Computed values

Fe2RhGe in F-43m by r2SCAN => Ge 4p electron count per atom (filled states) 3.1, occupied Ge 4p band centre relative to EF -4.70 eV
Ba2PdTaO6 in Fm-3m by r2SCAN => O 2p electron count per atom (filled states) 5.1, occupied O 2p band centre relative to EF -3.54 eV